Simulation summary

| Compound | Symmetry | Case | Method | Remark | Result |
|---|---|---|---|---|---|
| K3MgZn2Sb3O12 | C2, No. 5 | - | r²SCAN | - | CBM effective mass 0.51 mₑ |
| Ba2CoSi2O7 | C2/c, No. 15 | - | r2SCAN+U | - | elastic constant C44 27.7 GPa; elastic constant C55 36.9 GPa; elastic constant C66 29.5 GPa; elastic constant C15 -19.8 GPa; elastic constant C25 4.0 GPa; elastic constant C35 -16.0 GPa |
| LiSbSe2 | Fd-3m | (210) surface | r²SCAN | - | surface energy per unit area 0.26 J/m² |
| Pt2SbTe | R3m, No. 160 | - | r2SCAN+rVV10 | - | mean Bader atomic volume of platinum 20.3 Å³; mean Bader atomic volume of antimony 23.4 Å³; mean Bader atomic volume of tellurium 25.7 Å³ |
| Cu3AgAl3 | P1, No. 1 | P1 ordered phase, 50% dissimilar pairs | AM05 | - | density of electronic states g(E) within roughly 0.4 eV on either side of the Fermi level 0.291 states/eV per atom |
| ScIn2Al2N5 | Imm2, No. 44 | Cd substituting for Al (Cd_Al), 1 in every 10 substituted | r²SCAN | - | ΔE_sub 5.32 eV |
| Cd3SSeTe | Cc, No. 9 | (0 1 0)-oriented surface, film thickness 11.3 Å | r2SCAN+D4 | - | surface electron affinity 4.19 eV |
| Mg5Ir | C2/m | - | r²SCAN | - | optical dielectric constant (real part, 633 nm) -10; imaginary permittivity ε″ at 633 nm 18 |
| Ca2Ni3CuSi4 | P-4m2, No. 115 | - | r²SCAN | - | elastic constant C11 203 GPa; elastic constant C12 45.8 GPa; elastic constant C13 94.4 GPa; elastic constant C33 176 GPa; elastic constant C44 69.2 GPa; elastic constant C66 42.4 GPa |
| LaNi4Al | Cmmm | - | r²SCAN | - | optical dielectric constant (real part, 633 nm) -7.2; imaginary permittivity ε″ at 633 nm 19 |
| Ag4InF7 | P-1, No. 2 | - | r²SCAN | - | energy separation between the two highest valence bands 0.06 eV |
| Rb4NaGeO3(NH)(NH2) | P-1 | - | G₀W₀@r2SCAN | - | calculated Eg,dir − Eg (G0W0, no excitonic effects) 0.03 eV |
| CaSn(PO4)2 | C2/c | - | r²SCAN | - | 5s orbital population per Sn atom (occupied states) 0.6; occupied Sn 5s band center relative to the valence band maximum -8.22 eV; 5p orbital population per Sn atom (occupied states) 0.9; occupied Sn 5p band center relative to the valence band maximum -5.78 eV; 3p orbital population per P atom (occupied states) 1.1; occupied P 3p band center relative to the valence band maximum -5.04 eV |
| ZrAl8C7 | R-3m | holes | r2SCAN+SOC | The undoped crystal's own electrons and holes change the coefficient by 10 μV/K or more up to 10²⁰ per cm³ at 300 K, up to 10²¹ at 600 K and up to 10²¹ at 900 K, and the second set's often at heavier doping and lower temperature too. Those values, of which some even have their sign reversed, hang on the overlap, and on giving electrons and holes the same relaxation time. r2SCAN can close a real gap. HSE06 gives these bands a gap of 0.30 eV | Seebeck coefficient at 600 K and a carrier concentration of 1e+18 cm⁻³ -67 μV/K; Seebeck coefficient at 600 K and a carrier concentration of 1e+19 cm⁻³ -65 μV/K; Seebeck coefficient at 600 K and a carrier concentration of 1e+20 cm⁻³ -48 μV/K; Seebeck coefficient at 600 K and a carrier concentration of 1e+21 cm⁻³ 91 μV/K |
| Fe3AsO6 | R3, No. 146 | - | r2SCAN+U | - | formation energy per atom -1.40 eV per atom |
| P4/mmm titanium aluminide (101)/Pm-3m nickel monoaluminide (110) | - | - | r2SCAN+rVV10 | - | interfacial work of separation 3.28 J/m²; shortest interfacial contact distance 2.36 angstrom; ΔΦ (TiAl relative to NiAl) -0.54 eV |